At the r²SCAN+rVV10 with HSE06 band edges level, interstitial O in anti-CdCl2-type Cs2O in R-3m (remark: further charges may be stable) shows a ZPL energy for hole capture by the -1 charge state of 1.67 eV and a lattice relaxation energy for hole capture by the -1 charge state of 1.49 eV.

At the r²SCAN with HSE06 band edges level, a substitutional S impurity at the N site in cubic spinel Ge3N4 (remark: further charges may be stable) shows a ZPL energy for hole capture by the -1 charge state of 2.91 eV, a lattice relaxation energy for hole capture by the -1 charge state of 0.76 eV, an average vibrational quantum for hole capture by a center of charge -1 of 63 meV, a lower limit on the Huang–Rhys factor for hole capture by a center of charge -1 of 11.9, a classical barrier ΔEb for non-radiative hole capture in the -1 charge state of 1.54 eV and a PL peak position for radiative hole capture by the -1 charge state of 2.16 eV.